When RhCo3C (Pm-3m) is calculated with r2SCAN (remark: another spin order may be lower), the magnetic moment per formula unit is 6.54 μB.